* YCd$_{4}$O$_{10}$B$_{3}$ [Cm, No. 8]: r²SCAN (remark: has imaginary modes) lowest phonon frequency ω$_{min}$ (imaginary shown as negative) -22 1/cm, high-frequency edge of the phonon DOS 1351 1/cm, highest long-wavelength LO phonon frequency ω$_{LO}$ 1351 1/cm
* Bi$_{2}$Sr$_{4}$O [I4/mmm, No. 139]: r2SCAN+rVV10 (remark: has imaginary modes) lowest phonon frequency ω$_{min}$ (imaginary shown as negative) -42 1/cm, high-frequency edge of the phonon DOS 387 1/cm, highest long-wavelength LO phonon frequency ω$_{LO}$ 328 1/cm